DFT results

NiCoIr2O6 [P-1] was studied in r²SCAN+U, where its unit cell volume (Z = 2) equals 223.2 Å³.
Within r²SCAN, CoBe2Al4 [Cmcm] is found to have a unit cell volume (Z = 4) of 357.0 Å³.
NiAl2 [P-3m1] was studied in SevenNet-0 (machine-learned potential), where its unit cell volume equals 41.42 Å³ and its number of formula units Z equals 1.
Within PBE+D3(BJ), Bi3SbTe6 [R3m] is found to have a unit cell volume (hexagonal axes, 30 atoms) of 992.4 Å³.
MnFeScO4 [Imma] was studied in HSE, where its unit cell volume (Z = 4) equals 321.4 Å³ and its volume per atom equals 11.48 Å³.
LiAuC2 [P-6m2] was studied in PET-OMAD-S (machine-learned potential), where its unit cell volume equals 63.30 Å³ and its number of formula units Z equals 1.
Within r²SCAN, Be2SeS [P-4m2] is found to have a unit cell volume of 63.08 Å³ and a number of formula units Z of 1.
Within GGA-PBEsol, BaSrGe2O6 [P4/mmm] is found to have a unit cell volume of 115.3 Å³, a number of formula units Z of 1 and a volume per atom of 11.53 Å³.
delafossite CuGaO2 [R-3m] was studied in GGA-PBEsol, where its unit cell volume (hexagonal axes) equals 131.3 Å³ and its number of formula units Z equals 3.
Within PET-MAD-S 1.6 (machine-learned potential), YSc2F9 [Cmmm] is found to have a unit cell volume of 426.6 Å³ and a number of atoms in the cell of 24.
Within SevenNet-l3i5 (machine-learned potential), Hf2RuZn [Fm-3m] is found to have a unit cell volume of 282.5 Å³ and a number of atoms in the cell of 16.
ordered Al0.2Ga0.8P0.2As0.8 [R3m] was studied in GFN1-xTB (tight binding), where its unit cell volume (hexagonal axes) equals 696.1 Å³, its number of atoms in the cell equals 30 and its volume per atom equals 23.20 Å³.
Within PET-OMat-S (machine-learned potential), ZrTiVN4 [Cmc21] is found to have a unit cell volume (Z = 4) of 286.6 Å³.
Within r²SCAN, Zr3SnO8 [Immm] is found to have a unit cell volume of 304.7 Å³ and a number of atoms in the cell of 24.
Within vdW-DF-C09, CuScO2 [R-3m] is found to have a unit cell volume (hexagonal axes) of 127.8 Å³ and a number of formula units Z of 3.
YPd5Al2 [I4/mmm] was studied in r²SCAN, where its unit cell volume equals 251.4 Å³, its number of atoms in the cell equals 16 and its volume per atom equals 15.71 Å³.
Fr2KInH2F4 [I4/mmm] was studied in PET-MAD-S 1.6 (machine-learned potential), where its unit cell volume (Z = 2) equals 412.4 Å³.
Within PET-OMat-S (machine-learned potential), TaVO4 [Cmmm] is found to have a unit cell volume of 138.5 Å³ and a number of atoms in the cell of 12.
Within r²SCAN, PdInSn [F-43m] is found to have a unit cell volume of 265.3 Å³, a number of atoms in the cell of 12 and a volume per atom of 22.11 Å³.
Within r²SCAN, Li4CaBi2 [C2/m] is found to have a unit cell volume (14 atoms) of 323.1 Å³.
Within optB88-vdW, In3GaPSbAs2 [Pm] is found to have a unit cell volume of 234.2 Å³, a number of atoms in the cell of 8 and a volume per atom of 29.27 Å³.
Within SevenNet-l3i5 (machine-learned potential), α-MgH2 [P42/mnm] is found to have a unit cell volume (Z = 2) of 61.27 Å³.
CsBaBi [P-62m] was studied in r²SCAN+rVV10, where its unit cell volume (Z = 3) equals 436.3 Å³.
Na4Au2I5Cl [C2/m] was studied in SevenNet-l3i5 (machine-learned potential), where its unit cell volume equals 759.9 Å³ and its number of formula units Z equals 2.
GaAlAs2 [P3m1] was studied in RPBE, where its unit cell volume equals 97.57 Å³ and its number of formula units Z equals 1.
MgAg2Cd [Fm-3m] was studied in DFT-LDA, where its unit cell volume (16 atoms) equals 275.7 Å³.
Within r²SCAN, In2SnS5 [P1] is found to have a unit cell volume (Z = 1) of 238.4 Å³.
Rb2IrBr5 [P4/mmm] was studied in r²SCAN, where its unit cell volume equals 279.2 Å³ and its number of atoms in the cell equals 8.
Within optB86b-vdW, Bi2Te3 [C2/m] is found to have a unit cell volume (Z = 4) of 677.6 Å³.
Within r²SCAN, L12 FePd3 is found to have a unit cell volume of 57.52 Å³ and a number of atoms in the cell of 4.
MoRh2 [Immm] was studied in r²SCAN+rVV10, where its unit cell volume (6 atoms) equals 84.77 Å³.
Within r²SCAN+rVV10, Y2Co2Se5 [Imm2] is found to have a unit cell volume (108 atoms) of 2609 Å³ and a volume per atom of 24.16 Å³.